| crystal | space group | system | theory | remark | result |
|---|---|---|---|---|---|
| Mg3B2N4 | P2/c, no. 13 | Li atom occupying a Mg lattice site | r2SCAN, against HSE06's band edges | - | energy of the defect's acceptor level (E_VBM = 0) 1.64 eV; depth of the defect's deepest level from the nearer band edge 1.64 eV |
| BaCa6V4O17 | R-3m, no. 166 | - | hybrid DFT (HSE06) | - | theoretical Eg^dir 4.08 eV; theoretical SOC-corrected band gap 4.07 eV |
| LaInO3(001)–Sc(0001) interface | - | - | r2SCAN+rVV10 with HSE06 band edges | the interface didn't stay intact | Schottky barrier to the conduction band 0.72 eV |
| Rh6BSn4 | P63/mmc, no. 194 | Ga atom occupying a B lattice site, 1-in-4 replacement | hybrid DFT (HSE06) | - | ΔE_sub 2.00 eV |
| Fm-3m Al(110) on Fd-3m MgAl2O4(110) | - | - | r2SCAN+rVV10 | this method failed a lab check: work of separation | work per unit area to separate the interface into two free surfaces 1.48 J/m² |
| BiScO3 | C2/c, no. 15 | - | r2SCAN shifted to the HSE06 gap | - | refractive index in the long-wavelength limit 2.26; optical permittivity ε_opt 5.11; index of refraction at 589 nm 2.34; static electronic birefringence 0.059; birefringence Δn at 589 nm 0.070; Abbe number 23 |
| HgBe2Te3 | Imm2, no. 44 | - | MN15 | - | theoretical minimum vertical band gap 3.451 eV |
| Mg3Cd | Fm-3m | on the lattice of Mg3Nd | SevenNet-0 (machine-learned potential) | - | lowest zone-centre optic mode frequency (negative when imaginary) 44.89 cm-1 |
| K2PdF6 | P-3m1, no. 164 | - | DFT (r2SCAN) | - | √⟨u_c²⟩ of K at 298 K 0.147 Å; K RMS displacement ⊥ c at 298 K 0.133 Å; √⟨u_c²⟩ of Pd at 298 K 0.116 Å; Pd RMS displacement ⊥ c at 298 K 0.096 Å; √⟨u_c²⟩ of F at 298 K 0.151 Å; F RMS displacement ⊥ c at 298 K 0.138 Å |
| BaTa2O6 | P-31m, no. 162 | p-type transport | r2SCAN with spin–orbit coupling | - | highest power factor normalised by the relaxation time at room temperature with a Seebeck coefficient of magnitude no less than 100 microvolts per K 4.4 ×10¹⁰ W/(m K² s) |
| Zr2NbCN | C2 | - | r2SCAN-L | doubtful: it includes the strain energy of another functional's geometry | formation energy from the elements -1.07 eV/atom |
| Ag2Be2F7 | C2/m | - | r2SCAN shifted to the HSE06 gap | - | nb(589 nm) 0.32; refractive index at 589 nm in a direction 33° from the a axis 1.46; refractive index (589 nm, 48° from c) 1.60 |